With r²SCAN, we obtain for Sc<sub>2</sub>HfZrO (P4/mmm) a unit cell volume (5 atoms) of 91.65 Å³.
Calculations on Pb<sub>3</sub>ZrHf<sub>2</sub>O<sub>9</sub> (P-3m1) with PBE yield a unit cell volume of 216.8 Å³ and a number of atoms in the cell of 15.
With r²SCAN, we obtain for Tc<sub>3</sub>N (P-6m2) a unit-cell volume of 47.64 Å³ and a number of formula units Z of 1.
Calculations on PbGeClF<sub>3</sub> (P2<sub>1</sub>3) with r²SCAN+rVV10 yield a unit cell volume of 445.9 Å³ and a number of formula units Z of 4.